{"compound": "VSrLiF6", "space_group": "P312, trigonal", "method": "r2SCAN+U", "unit cell volume (Z = 1) [Å³]": 122.4}
{"compound": "CdGeIn4O8", "space_group": "R3m", "method": "DFT-LDA", "unit cell volume (hexagonal axes) [Å³]": 571.2, "number of formula units Z": 3}
{"compound": "PbAgTlCl4", "space_group": "P2_1/m, monoclinic", "method": "r2SCAN+rVV10", "cell volume (14 atoms) [Å³]": 379.8}
{"compound": "Ni2LaGe2", "space_group": "I4/mmm, tetragonal", "method": "MACE-MPA-0 (machine-learned potential)", "unit-cell volume (10 atoms) [Å³]": 175.4}